{"formula": "magnesium zinc silicide MgZnSi", "sg": "P6̄2m, #189", "xc": "DFT-HSE06", "B0 [GPa]": 70}
{"formula": "Ti₂NiRh₅ intermetallic", "sg": "Pbam, #55", "xc": "DFT-r2SCAN", "stiffness matrix element C11 [GPa]": 444, "stiffness matrix element C12 [GPa]": 113, "stiffness matrix element C13 [GPa]": 183, "stiffness matrix element C22 [GPa]": 437, "stiffness matrix element C23 [GPa]": 187, "stiffness matrix element C33 [GPa]": 367}
{"formula": "InBiSeS₂", "sg": "P2₁/m, #11", "case": "at 300 K", "xc": "r2SCAN+rVV10", "frequency at 50% cumulative lattice thermal conductivity [cm⁻¹]": 26, "frequency at 90% cumulative lattice thermal conductivity [cm⁻¹]": 97}
{"formula": "Sc8CoZn3", "sg": "P63mc", "xc": "DFT-r2SCAN", "density of states at the Fermi level [per eV per atom]": 0.92}
{"formula": "TiAu₆Sn intermetallic", "sg": "C2/m, #12", "xc": "optPBE-vdW", "DOS within ~0.2 eV of EF [states/eV per atom]": 0.527}
{"formula": "lanthanum silver nitride La₆Ag₂N", "sg": "P2₁/c, #14", "xc": "DFT-r2SCAN", "density of states at the Fermi level [per eV per atom]": 0.89}
{"formula": "chromium ruthenium fluoride CrRuF₆", "sg": "R3̄, #148", "xc": "r2SCAN+U", "average volume per atom [Å^3/atom]": 11.9}
{"formula": "Ta₅Mn₄Rh intermetallic", "sg": "P4/mmm, #123", "xc": "DFT-r2SCAN", "elastic tensor component C44 [GPa]": 93.51, "polycrystalline Poisson's ratio ν (Hill average)": 0.335, "polycrystalline longitudinal sound velocity [km s⁻¹]": 5.172, "polycrystalline transverse sound velocity [km s⁻¹]": 2.576, "θD^el [K]": 353.2}
{"formula": "HfZrRhCu intermetallic", "sg": "Amm2, #38", "xc": "DFT-r2SCAN", "principal component of the electric field gradient at the hafnium site [×10²¹ V/m²]": -7.14, "ηQ(Hf)": 0.29, "abs(CQ) for Hf [MHz]": 581, "highest nuclear quadrupole resonance frequency of hafnium [MHz]": 124, "principal component of the electric field gradient at the zirconium site [×10²¹ V/m²]": -5.18, "ηQ(Zr)": 0.06}
{"formula": "VBO4", "sg": "P3121", "xc": "r2SCAN+U", "calculated minimum direct energy gap [eV]": 3.47}
{"formula": "Ni6Cu3Zn", "sg": "Cm", "xc": "DFT-r2SCAN", "3d orbital population per Ni atom (occupied states)": 8.9, "occupied Ni 3d band center relative to the Fermi level [eV]": -1.92, "3d orbital population per Cu atom (occupied states)": 9.8, "occupied Cu 3d band center relative to the Fermi level [eV]": -3.00, "3d orbital population per Zn atom (occupied states)": 10, "occupied Zn 3d band center relative to the Fermi level [eV]": -7.57}
{"formula": "Sr8Sb4OF2", "sg": "I4/mmm", "case": "holes", "xc": "r2SCAN with spin–orbit coupling", "thermoelectric power at 300 K and a carrier density of 1e+18 cm⁻³ [uV/K]": 424, "thermoelectric power at 300 K and a carrier density of 1e+19 cm⁻³ [uV/K]": 228, "thermoelectric power at 300 K and a carrier density of 1e+20 cm⁻³ [uV/K]": 80, "thermoelectric power at 300 K and a carrier density of 1e+21 cm⁻³ [uV/K]": 36}
{"formula": "Sr2CoIr", "sg": "R3m", "xc": "r2SCAN+rVV10", "density of states at the Fermi level [per eV per atom]": 0.60}
{"formula": "CdCu₂SiSe₂Te₂", "sg": "Fmm2, #42", "xc": "rev-vdW-DF2", "remark": "doubtful: the gap is so narrow that the bands may be inverted", "direction-averaged hole mass mh (harmonic mean) [m0]": 0.141}
{"formula": "Pa₂N₃F", "sg": "C2/m, #12", "xc": "DFT-HSE06", "calculated electronic band gap [eV]": 2.95}
{"formula": "hafnium scandium bismuth arsenide Hf₃ScBi₂As₂", "sg": "P3m1, #156", "xc": "DFT-PBEsol", "B0 [GPa]": 103}
{"formula": "Mg₃ZnIn₂ intermetallic", "sg": "Ibam, #72", "xc": "DFT-r2SCAN", "CIELAB lightness": 91, "color coordinate a*": -1, "CIE b*": -2, "chroma in the CIE L*a*b* colour space": 2}
{"formula": "Hf₃Ru₂Cu intermetallic", "sg": "P4/mmm, #123", "xc": "DFT-r2SCAN", "volume-normalized absorption cross section of a small nanosphere in water (400–700 nm) [μm²/μm³]": 14, "volume-normalized absorption cross section of a small nanosphere in water (700–1350 nm) [μm²/μm³]": 4.7}
{"formula": "r-boron nitride", "case": "at 3 GPa", "xc": "r2SCAN+rVV10", "lowest optical-branch frequency at the BZ center (negative for an imaginary mode) [cm⁻¹]": 747.4}
{"formula": "scandium chromium carbide Sc₂Cr₂C₃", "sg": "C2/m, #12", "xc": "r2SCAN with spin–orbit coupling", "μ_orb of Cr (spins ∥ b) [μ_B]": -0.006}
{"formula": "C12H30N4O4", "sg": "P-1", "xc": "r2SCAN with spin–orbit coupling", "SOC-induced valence-band spin splitting [meV]": 0.00, "spin-splitting coefficient αVB [eV Å]": 0.00, "conduction-band spin splitting Δc [meV]": 0.00, "spin-splitting parameter α of the conduction band [eV Å]": 0.00}
{"formula": "CdI2-type hafnium diselenide", "case": "Hf-site Nb, in the growth that favours it most", "xc": "r2SCAN+rVV10 with HSE06 band edges", "E_form at the VBM (q = +1) [eV]": 0.19, "E_form at the VBM (q = 0) [eV]": 0.69, "E_form at the VBM (q = -1) [eV]": 1.51}
{"formula": "ZnMnTiP₃O₁₂", "sg": "Cc, #9", "xc": "r2SCAN+U", "logarithmic volume derivative of the magnetic moment": 0.17, "modulus of hydrostatic compression [GPa]": 135}
{"formula": "Ca₅Cu₂Ga intermetallic", "sg": "I4/mcm, #140", "xc": "DFT-r2SCAN", "phonon energy at 50% accumulation of the 77 K electrical resistivity [meV]": 9.9}